First-principles data

SevenNet-l3i5 (machine-learned potential) gives InAuZrCl6 (indium gold zirconium chloride) (P3m1) (remark: doubtful: it relaxed to a cell whose proportions differ from the given one's by over 8%) a unit-cell volume (9 atoms) of 352.8 Å³.
rev-vdW-DF2 predicts that Hg2Ga2S3Se (R3m) has a cell volume V (hexagonal axes) of 627.7 Å³ and a number of formula units Z of 3.
r2SCAN+rVV10 gives TaI3Br2 (P-1) a cell volume (Z = 2) of 433.2 Å³.
r2SCAN+rVV10 predicts that AsBr5Cl6 (P-1) has a unit cell volume of 343.7 Å³ and a number of atoms in the cell of 12.
r²SCAN predicts that PbBiFeS4 (lead bismuth iron sulfide) (P-1) has a unit cell volume (14 atoms) of 359.0 Å³.
revTPSS gives LuYO4 (lutetium yttrium oxide) (Cm) a cell volume V of 145.6 Å³ and a number of atoms in the cell of 12.
r²SCAN predicts that ScNbGaC (scandium niobium gallium carbide) (P-6m2) has a cell volume (8 atoms) of 123.5 Å³ and a volume per atom of 15.44 Å³.
r2SCAN+rVV10 predicts that Ru3Te5 (ruthenium telluride) (Pmn21) has a conventional cell volume (Z = 4) of 709.4 Å³.
r²SCAN gives intermetallic Y2MgAu3 (P-3m1) a cell volume of 257.5 Å³ and a number of formula units Z of 2.
r²SCAN predicts that Ba3Ge2S (Cmmm) has a unit cell volume (Z = 2) of 408.8 Å³.
r²SCAN predicts that L12 Pt3Sn has a volume of the conventional unit cell (4 atoms) of 65.22 Å³.
r²SCAN gives Ce4MgRh6Ge6 (cerium magnesium rhodium germanide) (Im-3m) a cell volume (Z = 2) of 647.7 Å³.
PBE+U gives Cu5MnO4 (copper manganese oxide) (Aea2) a volume of the conventional unit cell (Z = 4) of 517.6 Å³ and a volume per atom of 12.94 Å³.
PET-OMat-S (machine-learned potential) predicts that Y2PN (P4/mmm) has a cell volume of 76.32 Å³ and a number of atoms in the cell of 4.
r²SCAN gives intermetallic Rh2Ir2Pt2Al7 (R-3m) a cell volume (hexagonal axes, Z = 3) of 557.7 Å³.
MACE-MPA-0 (machine-learned potential) predicts that Na2SrCdCl6 (sodium strontium cadmium chloride) (Fm-3m) has a unit cell volume of 1285 Å³ and a number of atoms in the cell of 40.